Computed values

| Formula | Symmetry | Method | DOS at EF with SOC [per eV per atom] |
|---|---|---|---|
| La₃TeO₇ | Cmcm | DFT-r2SCAN | 0.11 |